{"formula": "B4 Cr3 W1", "sg": "Imm2, no. 44", "xc": "DFT (r2SCAN)", "energy of formation [eV/atom]": -0.4}
{"formula": "LaAg4In2", "sg": "I4/mmm", "xc": "DFT (r2SCAN)", "nearest neighbours (Ag–Ag) [Å]": 2.77, "nearest neighbours (In–In) [Å]": 2.87, "nearest neighbours (La–Ag) [Å]": 3.15}
{"formula": "La2RhAu3Sn4", "sg": "P-4m2", "xc": "DFT (r2SCAN)", "electrons per atom (filled shells, Au 5d)": 9.6, "band centre from the Fermi level (filled shells, Au 5d) [eV]": -5.34, "electrons per atom (filled shells, Sn 5s)": 1.5, "band centre from the Fermi level (filled shells, Sn 5s) [eV]": -7.72, "electrons per atom (filled shells, Sn 5p)": 2.8, "band centre from the Fermi level (filled shells, Sn 5p) [eV]": -3.29}
{"formula": "TbOsGa3", "sg": "Pm-3m", "xc": "DFT (r2SCAN)", "interband ε2 (0.5 eV)": 42, "interband ε2 (0.75 eV)": 24, "interband ε2 (1 eV)": 17, "interband ε2 (1.25 eV)": 16, "interband ε2 (1.5 eV)": 18, "interband ε2 (2 eV)": 22}
{"formula": "Cl8 K3 Pb2", "sg": "P1̄, no. 2", "xc": "r2SCAN+rVV10", "remark": "without LO-TO splitting", "top optical phonon [cm-1]": 209}
{"formula": "K1 Sb1 Se2", "sg": "P1̄, no. 2", "xc": "r2SCANh", "energy of formation [eV/atom]": -0.8}
{"formula": "Er3 Nd1 S6", "sg": "P2₁/m, no. 11", "xc": "DFT (r2SCAN)", "rms displacement at 298 K (Nd, a) [Å]": 0.082, "rms displacement at 298 K (Nd, b) [Å]": 0.075, "rms displacement at 298 K (Nd, c) [Å]": 0.083, "rms displacement at 298 K (Er, a) [Å]": 0.088, "rms displacement at 298 K (Er, b) [Å]": 0.081, "rms displacement at 298 K (Er, c) [Å]": 0.083}
{"formula": "AgBiOS", "sg": "P4/nmm", "xc": "r2SCAN+rVV10", "bulk modulus [GPa]": 92}
{"formula": "Br1 Cl1 Cr2 S2", "sg": "Pmm2, no. 25", "xc": "r2SCAN+rVV10", "Curie temperature [K]": 180, "mean field temperature [K]": 323, "Curie Weiss temperature [K]": 323, "magnon bandwidth [meV]": 80}
{"formula": "alpha-SnO", "sg": "P4/nmm, no. 129", "case": "(K_Sn–N_O) defect complex", "xc": "hybrid DFT (HSE06)", "binding energy (positive if they attract) (Fermi level at the valence band's top) [eV]": -0.84, "binding energy (positive if they attract) (Fermi level at mid-gap) [eV]": -0.84, "binding energy (positive if they attract) (Fermi level at the conduction band's bottom) [eV]": -0.84, "binding energy (positive if they attract) (between neutral defects) [eV]": -0.84}
{"formula": "Al2 Fe1 Mo1", "sg": "P4/mmm, no. 123", "xc": "r2SCAN + SOC", "orbital moments (spins along c, Mo) [μB]": -0.009}
{"formula": "GdVO4", "sg": "P4/nbm", "experiment": "GdVO4 (zircon, I41/amd): density 5.48 g/cm³ (single crystal)", "xc": "DFT (PBEsol)", "density [g/cm³]": 6.357, "mean distance to the nearest neighbour [Å]": 1.839, "lattice constant a [Å]": 5.479, "lattice constant c [Å]": 4.736, "mean distance from the V site to its 6 nearest neighbours [Å]": 2.084}